{"compound": "hurlbutite (CaBe2(PO4)2)", "method": "DFT-r2SCAN", "elastic tensor component C46 [GPa]": -6.4}
{"compound": "nickel tin sulfide (Ni9Sn2S2)", "space_group": "I-4m2", "method": "DFT-r2SCAN", "elastic tensor component C11 [GPa]": 241, "elastic tensor component C12 [GPa]": 128, "elastic tensor component C13 [GPa]": 124, "elastic tensor component C33 [GPa]": 236, "elastic tensor component C44 [GPa]": 67.1, "elastic tensor component C66 [GPa]": 77.8}